DFT results

Formula  Space group  Functional  Result
cadmium metastannate  R32, no. 155  PBEsol  volume of the conventional unit cell (hexagonal axes) 388.9 Å³; number of formula units Z 6
KAgPuCl6  P-31c  r²SCAN+rVV10  volume of the conventional unit cell 540.5 Å³; number of atoms in the cell 18; volume per atom 30.03 Å³
Y3MgRhIr2Zn2  Amm2, no. 38  r2SCAN  volume of the conventional unit cell 347.8 Å³; number of atoms in the cell 18
MoPF6  R-3  PBEsol  volume of the conventional unit cell (hexagonal axes, Z = 3) 325.1 Å³; volume per atom 13.55 Å³
LaCo2Ga  Pnma, no. 62  PBE  volume of the conventional unit cell (16 atoms) 285.1 Å³
KAgPdBr4  Pmmm, no. 47  PBE  volume of the conventional unit cell (7 atoms) 219.6 Å³
hexagonal-diamond germanium  -  PET-OMAD-S (machine-learned potential)  volume of the conventional unit cell 91.07 Å³; number of atoms in the cell 4
RuCoPd2Si8  P4mm, no. 99  PBE  volume of the conventional unit cell (Z = 1) 180.7 Å³; volume per atom 15.06 Å³
D03 triiron silicide  -  PET-OMat-S (machine-learned potential)  volume of the conventional unit cell 173.7 Å³; number of formula units Z 4
Sc4B3C  Cmcm, no. 63  r2SCAN  volume of the conventional unit cell (Z = 4) 430.4 Å³
ordered Cd0.4Hg0.2Zn0.4S  R3m, no. 160  PET-OMAD-S+D3(BJ) (machine-learned potential)  volume of the conventional unit cell (hexagonal axes) 656.6 Å³; number of atoms in the cell 30; volume per atom 21.89 Å³
Ag2ZnSiSe4  Pmn21, no. 31  PET-OMat-S+D3(BJ) (machine-learned potential)  volume of the conventional unit cell 380.1 Å³; number of atoms in the cell 16
Hf2Ti2CN3  P4mm, no. 99  BLYP  volume of the conventional unit cell (Z = 1) 90.85 Å³; volume per atom 11.36 Å³
Ge2C3  Imma  r²SCAN+D3(BJ)  volume of the conventional unit cell 245.0 Å³; number of formula units Z 4; volume per atom 12.25 Å³
NbSi7C8  P3m1  revTPSS  volume of the conventional unit cell (16 atoms) 172.9 Å³
Cs4IrSO3  Cm  r2SCAN  volume of the conventional unit cell 522.7 Å³; number of atoms in the cell 18
Sr2PbTiO6  I4/m, no. 87  MACE-MPA-0+D3(BJ) (machine-learned potential)  volume of the conventional unit cell (Z = 2) 268.5 Å³
ordered Ge0.375Si0.625  Pmm2, no. 25  r2SCAN  volume of the conventional unit cell (8 atoms) 168.6 Å³
TiCrB8  Pmmm, no. 47  r2SCAN  volume of the conventional unit cell 80.20 Å³; number of formula units Z 1; volume per atom 8.020 Å³
NiMn2Te6  P-31m, no. 162  r²SCAN+rVV10  volume of the conventional unit cell (9 atoms) 228.0 Å³; volume per atom 25.33 Å³
Cu2ZnGa2S5  Cm, no. 8  PBEsol  volume of the conventional unit cell 369.8 Å³; number of formula units Z 2
Cu2FeF6  P21/c, no. 14  HSE06  volume of the conventional unit cell (18 atoms) 214.6 Å³
PdNiSi  P3m1, no. 156  PBE  volume of the conventional unit cell (6 atoms) 80.67 Å³
InGa2PSb2  I-4m2, no. 119  MACE-MPA-0 (machine-learned potential)  volume of the conventional unit cell 339.0 Å³; number of atoms in the cell 12